{"formula": "MgLa2Y", "sg": "I-4m2", "xc": "r²SCAN", "conventional cell volume (Z = 2) [Å³]": 260.4}
{"formula": "tetragonal Pt3 V2 Zn1", "sg": "P4/mmm, No. 123", "xc": "GGA-PBEsol", "cell volume V (Z = 1) [Å³]": 83.14}
{"formula": "orthorhombic Au1 Cu2", "sg": "Immm, No. 71", "xc": "GGA-PBEsol", "unit cell volume (6 atoms) [Å³]": 79.82}
{"formula": "monoclinic F8 Ge1 Sn3", "sg": "C2, No. 5", "xc": "r2SCAN+rVV10", "volume of the conventional unit cell (24 atoms) [Å³]": 399.5}
{"formula": "AcCuCl4", "sg": "I41/a", "xc": "r2SCAN+rVV10", "volume of the conventional unit cell (Z = 4) [Å³]": 605.5}
{"formula": "CsNa2Ba2H5I2", "sg": "I4/mmm", "xc": "r²SCAN", "unit cell volume [Å³]": 591.8, "number of atoms in the cell": 24}
{"formula": "monoclinic Ge1 Pt2 Ru2 Si3", "sg": "Pm, No. 6", "xc": "GGA-PBE", "unit cell volume (8 atoms) [Å³]": 118.0, "volume per atom [Å³]": 14.76}
{"formula": "triclinic Bi1 Na2 S2", "sg": "P-1, No. 2", "xc": "r2SCAN+rVV10", "volume of the unit cell [Å³]": 251.8, "number of formula units Z": 2}